Simulation summary

| compound | space group | theory | result |
|---|---|---|---|
| Bi$_{4}$Ge$_{3}$O$_{12}$ | I$\bar{4}$3d | BEEF-vdW | volume of the conventional unit cell (76 atoms) 1246 Å³; volume per atom 16.40 Å³ |
| HgAl2S4 | I-4 | DFT-PBE | volume of the conventional unit cell 328.2 Å³; number of formula units Z 2 |
| L12 TiCo$_{3}$ | - | EAM (force field) | volume of the conventional unit cell (4 atoms) 50.50 Å³ |
| Tb$_{2}$MgS$_{4}$ | I$\bar{4}$2d | DFT-r2SCAN | volume of the conventional unit cell (28 atoms) 575.4 Å³ |
| Tl$_{3}$TaS$_{4}$ | I$\bar{4}$3m | r2SCAN+D3 | volume of the conventional unit cell 451.5 Å³; number of atoms in the cell 16 |
| Li$_{5}$Mn$_{4}$O$_{10}$ | P1 | r2SCAN+U | volume of the conventional unit cell (19 atoms) 169.5 Å³ |
| ZrCoPt2 | I4/mmm | r2SCAN+rVV10 | volume of the conventional unit cell (Z = 2) 123.1 Å³; volume per atom 15.38 Å³ |
| SrLaAl$_{2}$Si$_{2}$ | P$\bar{3}$m1 | DFT-r2SCAN | volume of the conventional unit cell 144.1 Å³; number of atoms in the cell 6 |
| PaI$_{4}$Cl | I4/m | r2SCAN+rVV10 | volume of the conventional unit cell (12 atoms) 505.4 Å³; volume per atom 42.12 Å³ |
| Hg$_{8}$Pb$_{3}$ | P$\bar{1}$ | DFT-r2SCAN | volume of the conventional unit cell (11 atoms) 304.3 Å³ |
| Mo3S4Se2 | Cm | PET-MAD-S 1.6+D3(BJ) (machine-learned potential) | volume of the conventional unit cell (18 atoms) 337.7 Å³; volume per atom 18.76 Å³ |
| Ca2IrCu3Ga4 | P-4m2 | DFT-r2SCAN | volume of the conventional unit cell 173.5 Å³; number of atoms in the cell 10 |